Calculated properties

crystal  space group  functional  result
cubic CrTaF6  Fm-3m  HSE06 hybrid DFT  highest Cr on-site moment magnitude within atom-centered spheres 3.98 μB
Ba5Mo2O10  Cc  HSE06 hybrid DFT  highest Mo on-site moment magnitude within atom-centered spheres 0.43 μB